Computed values

intermetallic Zr2V3Mo (space group R-3m) by DFT-r2SCAN → C11 192 GPa, C12 111 GPa, C13 113 GPa, C33 204 GPa, C44 27.8 GPa, C14 2.2 GPa
intermetallic Sr5PtAu (space group P21/m) by DFT-r2SCAN → C46 -4.1 GPa
intermetallic Y2PtAuAl4 (space group Amm2) by DFT-r2SCAN → C44 62.6 GPa, C55 66.0 GPa, C66 100 GPa
Gd2H4S (space group R-3m) by DFT-r2SCAN → C11 195 GPa, C12 49.0 GPa, C13 32.1 GPa, C33 176 GPa, C44 47.3 GPa, C14 6.8 GPa